{"compound": "PN2Br5", "space_group": "P1", "method": "PET-MAD-S 1.6+D3(BJ) (machine-learned potential)", "remark": "doubtful: the cell isn't fully relaxed", "lowest optical phonon at the zone centre (negative if imaginary) [cm⁻¹]": 35.49}
{"compound": "YScCu2", "space_group": "P4/mmm", "method": "PBEsol", "lowest optical phonon at the zone centre (negative if imaginary) [cm⁻¹]": 101.2, "resistivity from phonons at 300 K (in the basal plane) [μΩ cm]": 20.98, "resistivity from phonons at 300 K (along c) [μΩ cm]": 26.89, "electron-phonon coupling constant λ": 0.402, "electrons' mean free path at 300 K [nm]": 5.258}
{"compound": "Sn2LaPt", "space_group": "Cmcm", "method": "PBEsol", "lowest optical phonon at the zone centre (negative if imaginary) [cm⁻¹]": 49.21}
{"compound": "VRhSn", "space_group": "F-43m", "method": "PET-MAD-S 1.6+D3(BJ) (machine-learned potential)", "lowest optical phonon at the zone centre (negative if imaginary) [cm⁻¹]": 201.6, "mean lattice thermal conductivity at 300 K [W/(m K)]": 9.881, "mean lattice thermal conductivity at 300 K with a single isotope of each element [W/(m K)]": 10.16}
{"compound": "Zr3SnO", "space_group": "Pm-3m", "method": "HISS", "lowest optical phonon at the zone centre (negative if imaginary) [cm⁻¹]": 76.56}
{"compound": "ZnCd3SSe2Te", "space_group": "Cm", "method": "HSE03", "lowest optical phonon at the zone centre (negative if imaginary) [cm⁻¹]": 35.26}
{"compound": "cubic BAs", "space_group": "F-43m", "system": "+0.8% uniaxial strain along [110]", "method": "r2SCAN", "lowest optical phonon at the zone centre (negative if imaginary) [cm⁻¹]": 690.4}
{"compound": "SiTe2F5", "space_group": "C2/m", "method": "rVV10", "lowest optical phonon at the zone centre (negative if imaginary) [cm⁻¹]": -254.7}